Computed values

[r²SCAN+rVV10] TcMoHf (Cmcm): formation enthalpy = -0.37 eV/atom